Computed values

With LDA, we obtain for AlGa<sub>4</sub>BP<sub>6</sub> in P3m1 a m<sub>e</sub>* of 0.25 mₑ.

Calculations on huntite-type ErAl<sub>3</sub>B<sub>4</sub>O<sub>12</sub> with r2SCAN yield a m<sub>e</sub>* of 2.80 mₑ.

With r2SCAN+rVV10, we obtain for UYSe<sub>4</sub> in C2/m a m<sub>e</sub>* of 7.40 mₑ.

With r2SCAN+rVV10+SOC, we obtain for AlGaPbS<sub>4</sub> in P4/nbm a m<sub>e</sub>* of 0.27 mₑ.